Computed values

With r²SCAN+rVV10, we obtain for Ba8N2S (C2/m) a B_0 of 9 GPa.
Calculations on Al1 Pd2 Rh1 (P4/mmm) with HSE06 yield a B_0 of 198 GPa.
With r²SCAN, we obtain for Pd5 Sb1 Zr1 (P4/mmm) a B_0 of 151 GPa.
Calculations on Cu3BSe4 (I-42m) with r²SCAN yield a B_0 of 85 GPa.
With r²SCAN+D4, we obtain for Sb4 Te3 (R-3m) a B_0 of 31 GPa.
With r²SCAN, we obtain for C49 HfGe2 a B_0 of 121 GPa.
Calculations on Au1 Ba1 Zn2 (R-3m) with HSE06 yield a B_0 of 45 GPa.
Calculations on Al3 Nb12 Ta1 (Pmmm) with r²SCAN yield a B_0 of 170 GPa.
Calculations on Pt1 S8 Ti3 (R-3m) with r²SCAN+rVV10 yield a B_0 of 38 GPa.
With GGA-PBEsol, we obtain for K2SrCdSb2 (P-4m2) a B_0 of 21 GPa.
With r²SCAN, we obtain for B6 Sc2 W1 (R-3m) a B_0 of 249 GPa.
Calculations on Ir1 Pt1 Zn6 (Pmm2) with r²SCAN yield a B_0 of 146 GPa.
Calculations on Hf1 O8 W2 (P-3m1) with vdW-DF2 yield a B_0 of 35 GPa. Experiment gives Hf1 O8 W2 (α, P213) a bulk modulus of 69 GPa (298 K).
With r²SCAN, we obtain for Fe9 Sc1 Y2 (R-3m) a B_0 of 113 GPa.
Calculations on In2 P3 Rb1 Zn1 (Ama2) with r²SCAN yield a B_0 of 54 GPa.
With r²SCAN, we obtain for CaScIO6 (P-31c) a B_0 of 100 GPa.